* Cu₂IrAg (space group Pmmm): MACE-MPA-0 (machine-learned potential) unit-cell volume (4 atoms) 56.65 Å³
* Ti₂Cd₄N (space group P3̄m1): DFT (r2SCAN) unit cell volume (Z = 1) 118.9 Å³
* AlSnAsO4 (space group R3m): r²SCAN+rVV10 cell volume (hexagonal axes, 21 atoms) 346.7 Å³
* In₂PSb (space group P3m1): HISS unit-cell volume (12 atoms) 354.0 Å³
* Ca₂AuP (space group P2₁/m): hybrid DFT (HSE06) conventional cell volume (8 atoms) 190.4 Å³
* MoCu₄Al (space group Cmmm): DFT (r2SCAN) volume of the unit cell 152.5 Å³, number of formula units Z 2
* MoIr5Al4 (space group P4/mmm): HSE12+SOC cell volume 134.6 Å³, number of atoms in the cell 10
* WMoS₆ (space group P4/mmm): PET-MAD-S 1.6 (machine-learned potential) conventional cell volume 202.7 Å³, number of formula units Z 1, volume per atom 25.34 Å³
* In₂BAlN₄ (space group Pm): DFT-PBEsol unit cell volume (Z = 1) 93.51 Å³
* CrMoNi8 (space group P4/m): MS-B86bl cell volume V (Z = 1) 108.9 Å³, volume per atom 10.89 Å³
* tin monocarbide (SnC) (space group R3m): DFT-PBE unit cell volume (hexagonal axes) 493.1 Å³, number of formula units Z 15
* Zr₄NiIrGe₂Si₂ (space group Cm): DFT-PBEsol cell volume (20 atoms) 331.0 Å³
* Hf₅Se₈ (space group C2/m): MACE-MPA-0 (machine-learned potential) cell volume V (Z = 2) 617.5 Å³, volume per atom 23.75 Å³
* Zr₂Se₃Te (space group Cc): HSE06+D3 cell volume (24 atoms) 679.9 Å³, volume per atom 28.33 Å³
* KInS₂ (space group P3m1): AM05 cell volume 106.0 Å³, number of atoms in the cell 4
* BeHg2Cd2Te5 (space group R3m): PET-OMAD-S (machine-learned potential) volume of the conventional unit cell (hexagonal axes, 30 atoms) 958.1 Å³
* Hf3Ti2C2N3 (space group Imm2): PET-OMat-S (machine-learned potential) volume of the conventional unit cell 224.6 Å³, number of atoms in the cell 20
* BaYNiO₄ (space group I4mm): r²SCAN+U unit cell volume 184.4 Å³, number of formula units Z 2, volume per atom 13.17 Å³
* titanium triselenide (TiSe₃) (space group Pmmn): DFT (r2SCAN) cell volume (8 atoms) 183.1 Å³, volume per atom 22.89 Å³
* BaSrZrTiO₆ (space group Pmm2): DFT-PBEsol volume of the unit cell 132.7 Å³, number of atoms in the cell 10
* KNaZn₂Sb₂ (space group P3̄m1): PET-OMAD-S+D3(BJ) (machine-learned potential) cell volume V 153.5 Å³, number of formula units Z 1, volume per atom 25.58 Å³
* CdHg₂Te₃ (space group C2): rev-vdW-DF2 unit-cell volume (12 atoms) 385.0 Å³
* Ag₇Al (space group I4/mmm): DFT (r2SCAN) unit-cell volume (Z = 2) 271.7 Å³
* Ni₃Fe₃Se₈ (space group R3̄m): DFT (r2SCAN) conventional cell volume (hexagonal axes) 810.6 Å³, number of atoms in the cell 42